DFT results

## BiAuBa₂ (Fm3̄m)
vdW-DF2 results
unit-cell volume (16 atoms): 637.4 Å³

## C1b CoMnSb
PET-OMat-S (machine-learned potential) results
unit cell volume (Z = 4): 196.6 Å³

## Ga₂SbP₃O₁₂ (C2)
r2SCAN results
cell volume (36 atoms): 545.8 Å³

## Na2Li3Fe5O10 (R-3m)
r2SCAN+U+rVV10 results
unit-cell volume (hexagonal axes): 577.8 Å³
number of atoms in the cell: 60
volume per atom: 9.630 Å³

## Hg₃MgS₄ (P4̄3m)
r2SCAN+rVV10 results
cell volume: 198.2 Å³
number of formula units Z: 1

## Zn₂Au₃PtIr₄Ti₈ (Amm2)
r2SCAN results
unit cell volume (36 atoms): 567.0 Å³
volume per atom: 15.75 Å³

## PtV₇ (I4/mmm)
MACE-MPA-0 (machine-learned potential) results
unit-cell volume: 216.9 Å³
number of formula units Z: 2

## MoBrF2 (Immm)
r2SCAN+rVV10 results
unit cell volume: 323.4 Å³
number of formula units Z: 4
volume per atom: 20.21 Å³

## MgTb₆O₆Cl₈ (P3̄m1)
r2SCAN+rVV10 results
unit cell volume: 417.5 Å³
number of formula units Z: 1
volume per atom: 19.88 Å³

## Ti₂Se (P6₃/mmc)
LAK results
unit cell volume (6 atoms): 108.7 Å³

## Ag₆AsPTe₈ (Pm)
PET-OMAD-S (machine-learned potential) results
unit cell volume: 478.6 Å³
number of formula units Z: 1

## Zn₃Co₂La₄ (P2/m)
MACE-MPA-0 (machine-learned potential) results
unit cell volume (9 atoms): 212.7 Å³

## PbSrNBr (R3m)
LDA results
unit cell volume (hexagonal axes, 12 atoms): 271.8 Å³

## NiLaGeN (P4/nmm)
vdW-DF3-opt2 results
volume of the unit cell: 127.4 Å³
number of atoms in the cell: 8
volume per atom: 15.92 Å³

## Mn₂YbSb₂ (P3̄m1)
SevenNet-l3i5 (machine-learned potential) results
volume of the unit cell: 130.3 Å³
number of atoms in the cell: 5
volume per atom: 26.05 Å³

## TiAg₂BaF₈ (P2/m)
SevenNet-l3i5 (machine-learned potential) results
unit-cell volume: 203.4 Å³
number of atoms in the cell: 12

## α-cristobalite SiO₂
PBEsol results
unit cell volume: 179.2 Å³
number of atoms in the cell: 12

## ZrFeTe (F4̄3m)
PBEsol results
cell volume: 217.2 Å³
number of atoms in the cell: 12

## orthorhombic MoB
r2SCAN results
cell volume V: 82.39 Å³
number of atoms in the cell: 8
volume per atom: 10.30 Å³

## VCa₂O₄ (I4/mmm)
r2SCAN results
cell volume (14 atoms): 166.6 Å³

## CuBiSe₂ (Pnma)
r2SCAN+D4 results
cell volume V: 394.7 Å³
number of formula units Z: 4

## Os₂B₃ (P6₃/mmc)
LDA results
volume of the conventional unit cell: 92.59 Å³
number of atoms in the cell: 10

## YbCaRb₂Sb₂ (P4̄m2)
r2SCAN+rVV10 results
unit cell volume: 239.2 Å³
number of formula units Z: 1
volume per atom: 39.87 Å³

## BaBe₂B₂O₆ (C2/c)
r2SCAN results
unit cell volume (Z = 4): 465.1 Å³
volume per atom: 10.57 Å³

## Cs8H5F3 (R-3m)
r2SCAN+rVV10 results
unit-cell volume (hexagonal axes, 48 atoms): 1388 Å³

## K2MnNiF7 (Imma)
PBE+U results
unit cell volume (44 atoms): 656.5 Å³

## LaBaS₂Cl (Pnma)
r2SCAN+rVV10 results
conventional cell volume: 553.6 Å³
number of atoms in the cell: 20

## SnGeBi2Sb2S8 (P2)
MACE-MPA-0 (machine-learned potential) results
volume of the unit cell: 365.8 Å³
number of formula units Z: 1
volume per atom: 26.13 Å³

## SnTi (P3̄m1)
PBE results
unit-cell volume (Z = 2): 97.75 Å³

## ordered Sc₀.₅Al₀.₅N (Pna2₁)
PBEsol results
cell volume V (16 atoms): 190.4 Å³

## CuScAsCl (R3m)
LDA results
unit cell volume (hexagonal axes): 254.0 Å³
number of formula units Z: 3
volume per atom: 21.16 Å³

## SnCs₂Se₃ (C2/m)
HSE06+D3 results
unit cell volume (24 atoms): 909.4 Å³